Calculated properties

Formula & Space group & Method & Result \\
\hline
Sr$_8$Cr$_3$RuO$_{16}$ & I422 & r2SCAN+U & field gradient Vzz (Ru) 3.21 ×10²¹ V/m²; field gradient's asymmetry (Ru) 0.00; quadrupole coupling size (Ru) 35.7 MHz; highest NQR line (Ru) 10.7 MHz \\
ZrFe$_2$CP & Cmcm & DFT-r2SCAN & field gradient Vzz (C) -1.64 ×10²¹ V/m²; field gradient's asymmetry (C) 0.62; field gradient Vzz (P) 2.22 ×10²¹ V/m²; field gradient's asymmetry (P) 0.09 \\
YAgOS & R-3m & DFT-r2SCAN & field gradient Vzz (Ag) 3.75 ×10²¹ V/m²; field gradient's asymmetry (Ag) 0.00; field gradient Vzz (Y) -0.89 ×10²¹ V/m²; field gradient's asymmetry (Y) 0.00; field gradient Vzz (O) -2.04 ×10²¹ V/m²; field gradient's asymmetry (O) 0.00 \\
Y$_2$GeTe$_4$ & C2/m & r2SCAN+rVV10 & field gradient Vzz (Y) 0.46 ×10²¹ V/m²; field gradient's asymmetry (Y) 0.45; field gradient Vzz (Ge) -1.26 ×10²¹ V/m²; field gradient's asymmetry (Ge) 0.45; quadrupole coupling size (Ge) 5.96 MHz; highest NQR line (Ge) 0.976 MHz \\
Y5HfP6 & C2/m & DFT-r2SCAN & field gradient Vzz (Hf) 0.30 ×10²¹ V/m²; field gradient's asymmetry (Hf) 0.33; quadrupole coupling size (Hf) 24.5 MHz; highest NQR line (Hf) 5.19 MHz \\
TiRhPdCu & Pmmm & DFT-r2SCAN & field gradient Vzz (Pd) -7.26 ×10²¹ V/m²; field gradient's asymmetry (Pd) 0.99; quadrupole coupling size (Pd) 116 MHz; highest NQR line (Pd) 30.7 MHz; field gradient Vzz (Cu) -2.86 ×10²¹ V/m²; field gradient's asymmetry (Cu) 0.35 \\
Ba$_2$MnNbO$_6$ & C2/c & r2SCAN+U & field gradient Vzz (Ba) 3.19 ×10²¹ V/m²; field gradient's asymmetry (Ba) 0.87; quadrupole coupling size (Ba) 18.2 MHz; highest NQR line (Ba) 10.2 MHz; field gradient Vzz (Mn) -3.14 ×10²¹ V/m²; field gradient's asymmetry (Mn) 0.42 \\
W4Fe3 & P6/mmm & DFT-r2SCAN & field gradient Vzz (Fe) 2.32 ×10²¹ V/m²; field gradient's asymmetry (Fe) 0.39 \\
La(BF4)3 & P63/m & DFT-r2SCAN & field gradient Vzz (La) -5.15 ×10²¹ V/m²; field gradient's asymmetry (La) 0.00; quadrupole coupling size (La) 25.7 MHz; highest NQR line (La) 5.50 MHz; field gradient Vzz (B) -0.98 ×10²¹ V/m²; field gradient's asymmetry (B) 0.04 \\
Zr$_3$TiIn & Cmcm & DFT-r2SCAN & field gradient Vzz (Ti) 0.67 ×10²¹ V/m²; field gradient's asymmetry (Ti) 0.47; quadrupole coupling size (Ti) 4.00 MHz; highest NQR line (Ti) 0.839 MHz; field gradient Vzz (In) 6.48 ×10²¹ V/m²; field gradient's asymmetry (In) 0.67 \\
Sc$_2$Ni$_6$Si & C2/m & DFT-r2SCAN & field gradient Vzz (Sc) 0.72 ×10²¹ V/m²; field gradient's asymmetry (Sc) 0.17; quadrupole coupling size (Sc) 3.85 MHz; highest NQR line (Sc) 0.823 MHz; field gradient Vzz (Si) -3.50 ×10²¹ V/m²; field gradient's asymmetry (Si) 0.17 \\
LiAg$_3$F$_4$ & Pmn2$_1$ & DFT-r2SCAN & field gradient Vzz (Li) 0.039 ×10²¹ V/m²; field gradient's asymmetry (Li) 0.82; quadrupole coupling size (Li) 0.038 MHz; highest NQR line (Li) 0.021 MHz \\